First-principles data

crystal  symmetry  functional  result
CdS  P3121  AM05  conventional cell volume (6 atoms) 133.0 Å³; volume per atom 22.16 Å³
ScAlN2  R-3m, no. 166  PBE  unit cell volume (hexagonal axes) 241.0 Å³; number of formula units Z 6
Sc4Hf6RuC8  P2/m, no. 10  r2SCAN  volume of the conventional unit cell 268.7 Å³; number of atoms in the cell 19
chalcopyrite ZnGeAs2  -  LDA  unit cell volume (Z = 4) 358.3 Å³; volume per atom 22.39 Å³
Ni2CuPb  Pmmn, no. 59  r2SCAN  conventional cell volume 110.6 Å³; number of atoms in the cell 8
ScRhCu2  P4/mmm  LDA  unit cell volume (Z = 1) 53.20 Å³
Ir2Ga5  C2/c, no. 15  HSE06  unit cell volume 453.7 Å³; number of formula units Z 4; volume per atom 16.20 Å³
CuCo2O3  R-3m, no. 166  r²SCAN+U  unit cell volume (hexagonal axes, Z = 3) 191.3 Å³
Fr3KBrCl3  Amm2, no. 38  PET-MAD-S 1.6 (machine-learned potential)  unit cell volume 692.3 Å³; number of formula units Z 2; volume per atom 43.27 Å³
Hf5Sn2Te3Se9  Pm, no. 6  r2SCAN  unit cell volume (19 atoms) 569.6 Å³; volume per atom 29.98 Å³
K2BaAu4  Pmma, no. 51  r2SCAN  conventional cell volume 426.6 Å³; number of formula units Z 2
NaLi2NbO4  Pmn21  r2SCAN  unit-cell volume (16 atoms) 199.0 Å³; volume per atom 12.44 Å³
Al4PBi2Sb  I-42m, no. 121  PBEsol  unit cell volume 446.9 Å³; number of atoms in the cell 16; volume per atom 27.93 Å³
Ti6O  P-31m  r2SCAN  unit-cell volume 106.6 Å³; number of atoms in the cell 7; volume per atom 15.23 Å³
ordered In0.75Ga0.25S  Cm, no. 8  rev-vdW-DF2  unit-cell volume (16 atoms) 407.2 Å³
AgSnBi  P-43m, no. 215  PET-OMat-S (machine-learned potential)  unit cell volume 335.9 Å³; number of formula units Z 4
ScAgGe  P-62m, no. 189  vdW-DF-C09  conventional cell volume (Z = 3) 163.2 Å³
NbTe3  P2_1/m, no. 11  rev-vdW-DF2  cell volume V (Z = 2) 217.1 Å³
Rb3LaSb2O8  P-3m1, no. 164  r2SCAN  cell volume V 275.7 Å³; number of formula units Z 1; volume per atom 19.69 Å³
cubic BAs  F-43m  GFN1-xTB (tight binding)  unit cell volume (Z = 4) 104.5 Å³; volume per atom 13.06 Å³
Sr4PBiSe  I4mm, no. 107  revTPSS  conventional cell volume (Z = 2) 524.8 Å³
Ti9O  Cm, no. 8  PBE  unit-cell volume 319.8 Å³; number of formula units Z 2
GaAl2Sb3  P3m1  PBEsol  unit cell volume 174.5 Å³; number of formula units Z 1
Mn3Ir  P63/mmc  MACE-MPA-0 (machine-learned potential)  cell volume V (8 atoms) 94.33 Å³